crystal & symmetry & case & method & 50% quantile of the κ_L-weighted phonon frequency distribution for a 100 nm grain size [1/cm] & 90% quantile of the κ_L-weighted phonon frequency distribution for a 100 nm grain size [1/cm] \\
\hline
ordered Y2Te0.5Se2.5 & #12 & T/K = 600 & r2SCAN+rVV10 & 55 & 136 \\